First-principles data

Formula; Space group; Method; Computed band gap Eg [eV]
Nb₂Cu; P6₃/mmc, hexagonal; optB86b-vdW; 0.00